With RPBE, we obtain for betaII-Li3VO4 a volume of the unit cell of 185.1 Å³ and a number of formula units Z of 2.